Computed values

r2SCAN predicts that Zr8H9 [Fm-3m] has a conventional cell volume (Z = 4) of 856.8 Å³ and a volume per atom of 12.60 Å³.